Task: estimate the PET-OMat-S (machine-learned potential) result for a neutral H interstitial defect in Ti2Si [P31m] (Si-rich case, periodic cell with 27 atoms).
Answer: defect formation energy -0.39 eV

Task: estimate the r2SCAN result for a neutral S-site vacancy in NiAs-type titanium(II) sulfide (in the sulfur-rich limit).
Answer: defect formation energy 4.45 eV